Q: What does DFT (r2SCAN) give for the Hf-V-Ru compound HfV$_4$Ru$_5$ [P4/mmm, No. 123]?
A: The single-crystal elastic constant C11 is 402 GPa, the single-crystal elastic constant C12 is 148 GPa, the single-crystal elastic constant C13 is 181 GPa, the single-crystal elastic constant C33 is 322 GPa, the single-crystal elastic constant C44 is 76.5 GPa and the single-crystal elastic constant C66 is 82.9 GPa.

Q: What does r2SCAN+rVV10 give for mu-W$_6$Fe$_7$?
A: The theoretical density is 14.56 g/cm3, the cohesive energy E$_c$ is 6.41 eV/atom and the DOS at the Fermi level is 0.87 per eV per atom.

Task: estimate the PET-OMat, harmonic, on a structure that the potential relaxed and DFT didn't result for the V-Pt-Al compound VPt$_2$Al$_3$ [C2/m, No. 12].
Answer: minimum optical mode frequency at Γ from a machine-learning force field (MLFF, imaginary modes negative) 88 1/cm, ω$_{max}$(Γ) (MLIP, no LO-TO splitting) 363 1/cm, lowest phonon frequency at cell-doubling wavevectors from a machine-learning potential (negative if imaginary) 66 1/cm, wavenumber of the largest imaginary mode from a machine-learned force field (written as negative, 0 if absent) 0 1/cm, maximum phonon frequency (machine-learning potential) 389 1/cm and MLIP-predicted mean phonon wavenumber 202 1/cm

Q: What does DFT (r2SCAN) give for the (100) facet of GdRhSi (gadolinium rhodium silicide) [Pnma, No. 62] (outermost layer half a plane of Gd, subsurface half a plane of Gd and Rh)?
A: The E$_{vac}$ − E$_F$ is 2.39 eV.

Q: What does HSE06+SOC give for electrons in Li3NbO4 [I-43m]?
A: The peak relaxation-time-normalized power factor at 300 K is 10 ×10¹⁰ W/(m K² s), the peak relaxation-time-normalized power factor at 600 K is 21 ×10¹⁰ W/(m K² s) and the peak relaxation-time-normalized power factor at 900 K is 23 ×10¹⁰ W/(m K² s).

Q: What does r2SCAN with HSE06 band edges give for V$_{\mathrm{O}}$ in alpha-TeO$_2$ [P4$_1$2$_1$2, No. 92] (remark: further charges may be stable)?
A: The transition level ε(2+/0) measured from the VBM is 1.87 eV and the transition level ε(2+/0) measured down from the CBM is 2.29 eV.

Q: What does r2SCAN+U give for LiCu$_2$O$_2$ (lithium copper oxide) [Pnma, No. 62]?
A: The G is 48 GPa and the E is 124 GPa.

Task: estimate the DFT (r2SCAN) result for H1 K1 O10 P3 Sm1 [P$\bar{1}$, No. 2] (at T = 300 K).
Answer: κ$_L$ along a in a single 100 nm grain 1.3 W m⁻¹ K⁻¹, phonon thermal conductivity in the b direction inside one 100 nm grain 1.0 W m⁻¹ K⁻¹ and intragranular κ$_{lat}$ along the c axis (grain size 100 nm) 1.1 W m⁻¹ K⁻¹

Q: What does DFT (r2SCAN) give for C1 Sc1 Se1 Y1 [P$\bar{6}$m2, No. 187]?
A: The DOS near E$_F$ (about ±0.2 eV) is 0.029 states/eV per atom.

Task: estimate the r2SCAN+rVV10 result for Cs$_4$Ce$_3$YSe$_8$ (cesium cerium yttrium selenide) [R$\bar{3}$m, No. 166].
Answer: average partial charge on cesium by Bader partitioning 0.77 e, average partial charge on cerium by Bader partitioning 1.82 e, average partial charge on yttrium by Bader partitioning 1.99 e and average partial charge on selenium by Bader partitioning -1.32 e

Task: estimate the DFT (r2SCAN) result for Sr$_3$Ge$_4$ (strontium germanide) [Immm, No. 71].
Answer: Bader volume averaged over Sr sites 21.1 Å^3 and Bader volume averaged over Ge sites 32.0 Å^3

Q: What does HSE06+SOC give for hole-type charge carriers in Ge1 S1 Se3 Zr1 [Cmc2$_1$, No. 36]?
A: The absolute Seebeck coefficient S(T = 300 K) at doping level N = 1e+18 cm⁻³ is 422 uV/K, the absolute Seebeck coefficient S(T = 300 K) at doping level N = 1e+19 cm⁻³ is 230 uV/K, the absolute Seebeck coefficient S(T = 300 K) at doping level N = 1e+20 cm⁻³ is 81 uV/K and the absolute Seebeck coefficient S(T = 300 K) at doping level N = 1e+21 cm⁻³ is 23 uV/K.

Q: What does DFT (r2SCAN) give for Na$_{\mathrm{Ca}}$ (site 2 of 3) in ordered Sr$_{0.5}$Ca$_{2.5}$Mg$_2$ [P4/mmm, No. 123] (1 out of 20)?
A: The DOS near E$_F$ (about ±0.4 eV) is 0.879 states/eV per atom.

Q: What does r2SCAN+U give for Co2O3 [Pbca]?
A: The m*$_{DOS}$ (electrons) is 3.2 mₑ, the effective DOS N$_c$ (T = 300 K) is 1.5e+20 per cm³, the energy separation between the two lowest conduction bands is 0.00 eV, the hole eff. mass is 5.2 mₑ, the density of states effective mass of holes is 16 mₑ and the valence band effective density of states N$_v$ at 300 K is 1.6e+21 per cm³.

Task: estimate the r2SCAN+rVV10 result for Mn$_2$Ga$_2$S$_5$ (manganese gallium sulfide) [P$\bar{3}$m1, No. 164] (at T = 300 K).
Answer: κ$_L$ along a in a single 100 nm grain 4.3 W m⁻¹ K⁻¹, phonon thermal conductivity in the b direction inside one 100 nm grain 4.3 W m⁻¹ K⁻¹ and intragranular κ$_{lat}$ along the c axis (grain size 100 nm) 0.54 W m⁻¹ K⁻¹

Q: What does PBEsol+DMFT give for the V-Ir-Zn compound V$_2$Ir$_3$Zn [P4/mmm, No. 123]?
A: The highest long-lived on-site d-electron moment in the paramagnetic (PM) phase is 0.339 Bohr magnetons, the largest instantaneous d-shell moment m$_{inst}$ is 1.841 Bohr magnetons and the quasiparticle mass enhancement factor m*/m$_b$ is 1.265.

Q: What does DFT (r2SCAN) give for LaRu$_2$B$_2$ (lanthanum ruthenium boride) [I4/mmm, No. 139]?
A: The density of electronic states at ε$_F$ is 0.42 per eV per atom.

Task: estimate the r2SCAN+SOC result for electron transport in ordered CdSn$_{0.5}$Ge$_{0.5}$P$_2$ [I$\bar{4}$, No. 82].
Answer: absolute Seebeck coefficient S(T = 300 K) at doping level N = 1e+18 cm⁻³ -194 uV/K, absolute Seebeck coefficient S(T = 300 K) at doping level N = 1e+19 cm⁻³ -63 uV/K and absolute Seebeck coefficient S(T = 300 K) at doping level N = 1e+20 cm⁻³ -41 uV/K

Task: estimate the DFT (r2SCAN) result for TiTaN$_2$ (titanium tantalum nitride) [R3m, No. 160].
Answer: theoretical density 10.46 g/cm3, cohesive energy E$_c$ 7.10 eV/atom and DOS at the Fermi level 0.361 per eV per atom

Task: estimate the DFT (r2SCAN) result for the V$_{\mathrm{Si}}$-V$_{\mathrm{Si}}$ complex in 4H-SiC [P6$_3$mc, No. 186] (remark: v_Si–v_Si(-2) can rearrange into a lower defect; v_Si–v_Si(-3) can rearrange into a lower defect; the host may rearrange around v_Si–v_Si(-3)).
Answer: transition level ε(2−/3−) measured from the VBM 2.12 eV

Task: estimate the r2SCAN with HSE06 band edges result for F$_{\mathrm{i}}$ in YF$_3$ (yttrium fluoride) [P6$_3$/m, No. 176] (at the chemical potential limit most favorable to the defect).
Answer: formation energy (charge +1, Fermi level at VBM) 0.71 eV, formation energy (charge 0, Fermi level at VBM) 2.05 eV and formation energy (charge -1, Fermi level at VBM) 6.27 eV

Task: estimate the r2SCAN+rVV10 result for TaC(100) deposited on MoSi$_2$(001).
Answer: separation work 3.61 J/m^2, minimum atom–atom distance between film and substrate 1.88 Å and work function difference (TaC minus MoSi$_2$) -0.896 eV

Q: What does DFT (r2SCAN) give for the Y-Rh-Bi compound Y$_6$Rh$_2$Bi [Immm, No. 71]?
A: The total spin magnetization with SOC is 0.38 μB per formula unit.

Task: estimate the r2SCAN+rVV10 result for 1L-MoSi$_2$N$_4$/1L-SnSb$_2$Te$_4$.
Answer: binding energy per unit area 16.3 meV Å⁻², van der Waals gap 3.55 Å and interfacial dipole step ΔV -0.125 eV

Task: estimate the DFT (r2SCAN) result for the Hf-Ni-Ga compound Hf$_4$NiGa [I422, No. 97].
Answer: number of 4p electrons per gallium atom in filled states 2.6 and Ga 4p-band center vs. E$_F$ (occupied states) -2.73 eV

Task: estimate the DFT (r2SCAN) result for the (120) facet of Nb-Mo compound Nb$_7$Mo$_2$ [Immm, No. 71].
Answer: specific surface energy 2.60 J/m^2

Task: estimate the r2SCAN+rVV10 result for ScTe3 [P21/m].
Answer: d$_{NN}$(Te–Te) 2.72 Å and shortest Sc–Te bond length 2.91 Å

Q: What does DFT (r2SCAN) give for Y5Ta2O12 [C2/m]?
A: The L* is 39, the CIELAB red-green coordinate a* is -1, the b* (CIELAB color) is -3 and the CIELAB chroma C* is 4.

Task: estimate the DFT-PBEsol result for the (221) facet of Li$_2$Pd$_2$H (lithium palladium hydride) [Cmce, No. 64].
Answer: specific surface energy 1.08 J/m^2

Q: What does DFT (r2SCAN) give for the Sr-Pt-Zn compound SrPt$_2$Zn$_2$ [I4/mmm, No. 139]?
A: The L* is 83, the CIELAB red-green coordinate a* is -2, the b* (CIELAB color) is 3 and the CIELAB chroma C* is 3.

Q: What does DFT (r2SCAN) give for Ba$_2$Zn$_6$Ge$_3$ (barium zinc germanide) [P$\bar{6}$2m, No. 189]?
A: The number of 5p electrons per barium atom in filled states is 6.0, the Ba 5p-band center vs. E$_F$ (occupied states) is -13.65 eV, the number of 3d electrons per zinc atom in filled states is 10, the Zn 3d-band center vs. E$_F$ (occupied states) is -7.54 eV, the number of 4s electrons per germanium atom in filled states is 1.7 and the Ge 4s-band center vs. E$_F$ (occupied states) is -8.57 eV.

Q: What does DFT (r2SCAN) give for BaTi2As2 [I4/mmm]?
A: The shortest Ti–As bond length is 2.57 Å and the shortest Ba–As bond length is 3.50 Å.